{"formula": "K3BiO4", "sg": "Pmn2_1", "xc": "r²SCAN+rVV10", "enthalpy of formation [eV atom⁻¹]": -1.4}